CuIn3Sb2Te2 (P-4m2) by rev-vdW-DF2 => unit cell volume 272.2 Å³, number of atoms in the cell 8
orthorhombic AsInSe (Pnma) by r2SCAN+rVV10 => unit cell volume (12 atoms) 321.4 Å³
tetragonal ordered Si$_{1.5}$Ge$_{0.5}$C (I$\bar{4}$m2) by PBEsol => unit cell volume (12 atoms) 157.0 Å³
rhombohedral ordered In$_{0.5}$Al$_{0.5}$N (R$\bar{3}$m) by rev-vdW-DF2 => unit cell volume (hexagonal axes, 12 atoms) 129.3 Å³, volume per atom 10.77 Å³
tetragonal Hf$_2$O$_9$Pb$_3$Sn (P4/mmm) by SevenNet-l3i5 (machine-learned potential) => unit cell volume 213.7 Å³, number of atoms in the cell 15
orthorhombic O$_8$Pb$_5$Zn$_3$ (Imm2) by vdW-DF-C09 (remark: doubtful: it relaxed to a cell whose proportions differ from the given one's by over 8%) => unit cell volume 565.7 Å³, number of formula units Z 2
rhombohedral B$_3$Ga$_4$N$_6$P (R3m) by PBEsol => unit cell volume (hexagonal axes, Z = 3) 414.4 Å³, volume per atom 9.867 Å³
orthorhombic GeMoO$_5$ (Ima2) by r2SCAN => unit cell volume (Z = 4) 395.6 Å³, volume per atom 14.13 Å³
chalcopyrite silver gallium telluride by r2SCAN+rVV10 => unit cell volume (Z = 4) 482.4 Å³
trigonal ordered MgS$_{0.5}$Se$_{0.5}$ (P3m1) by PBEsol => unit cell volume (4 atoms) 99.27 Å³, volume per atom 24.82 Å³
monoclinic Ag$_2$Se$_3$Si (Cm) by PBEsol => unit cell volume 287.7 Å³, number of atoms in the cell 12
monoclinic FrNbO$_8$P$_2$ (C2/m) by r2SCAN => unit cell volume 417.6 Å³, number of formula units Z 2
tetragonal CeCuGa$_3$ (I4mm) by r2SCAN => unit cell volume (10 atoms) 186.1 Å³, volume per atom 18.61 Å³
tetragonal AgB$_2$CuS$_4$ (I$\bar{4}$) by PBEsol => unit cell volume 236.0 Å³, number of formula units Z 2, volume per atom 14.75 Å³
orthorhombic BCTi$_2$ (Amm2) by SevenNet-l3i5 (machine-learned potential) => unit cell volume (8 atoms) 80.69 Å³
hexagonal Al$_3$CuNiPdZr$_3$ (P$\bar{6}$) by EAM (force field) (remark: doubtful: it relaxed to a cell whose proportions differ from the given one's by over 8%) => unit cell volume (9 atoms) 155.4 Å³, volume per atom 17.27 Å³
LiZr3 (P63/mmc) by SG4 => unit cell volume 164.8 Å³, number of formula units Z 2, volume per atom 20.60 Å³
SmMoO3 (Pnma) by r2SCAN => unit cell volume 251.8 Å³, number of formula units Z 4
tetragonal KLiO$_2$Zn (I$\bar{4}$m2) by HSE06 => unit cell volume 134.0 Å³, number of atoms in the cell 10
WMo (Cmme) by MACE-MPA-0 (machine-learned potential) => unit cell volume (8 atoms) 126.9 Å³
NbZr2HfO8 (Pmm2) by PBEsol => unit cell volume (12 atoms) 129.8 Å³
Sc11Ni8Bi11 (C2) by r2SCAN+rVV10 => unit cell volume 1279 Å³, number of atoms in the cell 60
HfZr2S6 (P-31m) by HSE06+D3(BJ) => unit cell volume 191.9 Å³, number of atoms in the cell 9, volume per atom 21.33 Å³
perovskite EuFeO$_3$ by r2SCAN+U => unit cell volume 232.4 Å³, number of formula units Z 4
rhombohedral C$_5$Si$_4$Ti (R3m) by GFN1-xTB (tight binding) => unit cell volume (hexagonal axes, Z = 3) 338.1 Å³, volume per atom 11.27 Å³
monoclinic Br$_2$GeH$_3$N (P2$_1$/m) by r2SCAN+D4 => unit cell volume 258.2 Å³, number of formula units Z 2
tetragonal PtRuW$_2$ (I4/mmm) by r2SCAN+SOC => unit cell volume (Z = 2) 119.4 Å³
monoclinic Cd$_2$LiMgSc$_8$Zn$_4$ (P2/m) by PET-OMat-S (machine-learned potential) => unit cell volume (Z = 1) 326.9 Å³
tetragonal HfO$_6$Sn$_3$ (P4/mmm) by revTPSS => unit cell volume (10 atoms) 136.7 Å³, volume per atom 13.67 Å³
monoclinic MnNi$_2$ (Cm) by PBEsol => unit cell volume 129.6 Å³, number of atoms in the cell 12, volume per atom 10.80 Å³
hexagonal AlCu$_6$Rh (P$\bar{6}$m2) by MACE-MPA-0 (machine-learned potential) => unit cell volume 100.6 Å³, number of atoms in the cell 8
PdCu2Al (F-43m) by BEEF-vdW => unit cell volume (Z = 4) 218.1 Å³